Calculated properties

| formula | space group | system | functional | result |
|---|---|---|---|---|
| PNF₂ | Cmc2₁ | holes | r2SCAN with spin–orbit coupling | thermopower at 600 K for a doping level of 1e+18 cm⁻³ 853 μV K⁻¹; thermopower at 600 K for a doping level of 1e+19 cm⁻³ 654 μV K⁻¹; thermopower at 600 K for a doping level of 1e+20 cm⁻³ 456 μV K⁻¹; thermopower at 600 K for a doping level of 1e+21 cm⁻³ 258 μV K⁻¹ |
| calcium chromium fluoride CaCrF₆ | R3̄ | - | HSE | maximum local spin moment 1.731 Bohr magnetons |